First-principles data

crystal; space group; theory; electrons per atom (filled shells, Cs 5p); band centre from the valence band top (filled shells, Cs 5p) [eV]; electrons per atom (filled shells, Pd 4d); band centre from the valence band top (filled shells, Pd 4d) [eV]; electrons per atom (filled shells, I 5p); band centre from the valence band top (filled shells, I 5p) [eV]
orthorhombic BrCs2I3Pd; Amm2, orthorhombic; r2SCAN+rVV10; 6.0; -7.33; 9.1; -1.59; 5.4; -1.42